Calculated properties

With rev-vdW-DF2, we obtain for 1T-HfS2 [P-3m1] (+1.2% uniaxial strain parallel to [1-100]) a lowest optical phonon frequency at Γ (imaginary shown as negative) of 145.2 cm-1, a mean phonon thermal conductivity κph at a temperature of 300 K of 11.79 W/(m K), a κph(300 K) perpendicular to the c axis of 16.05 W/(m K), a c-axis lattice thermal conductivity at 300 K of 3.272 W/(m K) and a Tr(κL)/3 at 300 K with zero isotopic mass variance of 11.87 W/(m K).
Calculations on hexagonal H [P63/mmc] (at a pressure of 2 GPa) with PET-MAD-S 1.6+D3(BJ) (machine-learned potential) yield a lowest optical phonon frequency at Γ (imaginary shown as negative) of -352.0 cm-1.